HISS run on CuF3 [C2/m] (remark: other calculations of this phase find no net moment) finished: net moment per formula unit = 2.0 μB
DFT-r2SCAN run on Fe2GeW4 [Cmmm] (remark: the magnetic order is undecided) finished: net moment per formula unit = 5.28 μB
DFT-r2SCAN run on AlN7O2RaSi5 [P1] finished: net moment per formula unit = 0.00 μB
DFT-PBE run on inverse spinel Al2NiO4 [Imma] finished: net moment per formula unit = 0.00 μB